1. Ti2GaN (0001)/BP (110): r2SCAN+rVV10 shortest film–substrate distance 2.18 angstrom, interface dipole potential step ΔV -0.38 eV
2. Au (111)/RbNdSe2 (10-14), lattice match 2: r2SCAN+rVV10 shortest film–substrate distance 2.70 angstrom, interface dipole potential step ΔV 1.62 eV
3. Pnma Pd3B(001) on F-43m ZnS(110): r2SCAN+rVV10 shortest film–substrate distance 1.85 angstrom, interface dipole potential step ΔV 0.0406 eV
4. I4/m Zr5Te4(100) on Fm-3m PbSe(110): r2SCAN+rVV10 shortest film–substrate distance 2.70 angstrom